formula, space group, theory, remark, result
BaTiS4, C2/c, hybrid DFT (HSE06), -, volume of the conventional unit cell 666.9 Å³; number of formula units Z 4
Al2GaAs3, C2221, DFT (r2SCAN), -, volume of the unit cell 548.0 Å³; number of atoms in the cell 24; volume per atom 22.84 Å³
Cs2N3Br, P4/mbm, PBEsol+D3(BJ), -, conventional cell volume (Z = 2) 304.5 Å³; volume per atom 25.38 Å³
MnMgTeO6, P312, hybrid DFT (HSE06), not the ground state, volume of the conventional unit cell (Z = 1) 96.72 Å³
Cu5Pt2NiCo4, Pmm2, DFT (PBE), -, conventional cell volume 147.8 Å³; number of formula units Z 1; volume per atom 12.31 Å³
orthorhombic ruthenium diboride, -, DFT (PBEsol), -, conventional cell volume (Z = 2) 53.04 Å³
In2ZnLa3, P4/mmm, WC, -, unit cell volume 169.5 Å³; number of atoms in the cell 6; volume per atom 28.25 Å³
Sr3GaO2, Pmmn, DFT (r2SCAN), -, cell volume V (Z = 12) 1543 Å³
NbAu6Ag, C2/m, DFT (r2SCAN), -, cell volume V 279.2 Å³; number of formula units Z 2
MgNb2, I4/mmm, DFT (PBEsol), -, unit cell volume 111.6 Å³; number of formula units Z 2; volume per atom 18.60 Å³
CaBaCs4H8, Cmmm, DFT (r2SCAN), -, volume of the unit cell (28 atoms) 735.3 Å³
RuF2Br2, Cmmm, rVV10, not the ground state, conventional cell volume 200.0 Å³; number of atoms in the cell 10
Sn5SSe2Te2, R3m, DFT-LDA, -, unit cell volume (hexagonal axes) 808.5 Å³; number of formula units Z 3
OsRuSi4, Cmce, DFT (r2SCAN), -, unit cell volume (48 atoms) 672.5 Å³
Cu3Ru2Y, P6/mmm, hybrid DFT (HSE06), -, cell volume 91.93 Å³; number of atoms in the cell 6
Sn2Zn2AsP2Sb, P1, DFT (PBEsol), -, cell volume 199.5 Å³; number of formula units Z 1
AuCu2Sn, Pmmn, PET-OMat-S (machine-learned potential), -, unit cell volume (Z = 2) 130.0 Å³
chalcopyrite AgTlS2, -, DFT (r2SCAN), -, conventional cell volume (16 atoms) 411.7 Å³
MnCa2Ge2, C2/m, DFT (r2SCAN), -, unit-cell volume 449.4 Å³; number of formula units Z 4
antimony sulfide, R-3m, r²SCAN+D4, -, "cell volume (hexagonal axes, 15 atoms) 366.1 Å³"
MnPtTe4, P2/m, rVV10, not the ground state, cell volume 160.8 Å³; number of atoms in the cell 6
MgCd, P4/mmm, DFT (r2SCAN), -, cell volume 42.04 Å³; number of formula units Z 1
BaTa2O6, P-31m, DFT-LDA, -, unit cell volume 134.4 Å³; number of atoms in the cell 9; volume per atom 14.93 Å³
HfZn12, I4/mmm, DFT (r2SCAN), -, cell volume 376.5 Å³; number of formula units Z 2
Sc4AsTe2Se2, C2/m, HISS, -, cell volume V (Z = 2) 439.3 Å³
Co2BaB2, I4/mmm, DFT (PBEsol), -, unit cell volume 145.2 Å³; number of atoms in the cell 10; volume per atom 14.52 Å³
1T-hafnium diselenide, -, PBE+D3(BJ), -, cell volume V (3 atoms) 72.86 Å³; volume per atom 24.29 Å³
anti-ReO3 copper(I) nitride, -, DFT-LDA, -, unit cell volume 52.05 Å³; number of atoms in the cell 4; volume per atom 13.01 Å³
HfY2P3, I4/mmm, HISS, -, cell volume 248.7 Å³; number of atoms in the cell 12
Al6GaP6As, R3m, revPBE0, -, "volume of the unit cell (hexagonal axes, 42 atoms) 883.6 Å³"
InAgAu, P4/nmm, DFT (r2SCAN), -, volume of the conventional unit cell 115.7 Å³; number of atoms in the cell 6
Cu2AgPSe4, P-42m, optB88-vdW, -, volume of the conventional unit cell 238.1 Å³; number of formula units Z 1; volume per atom 29.76 Å³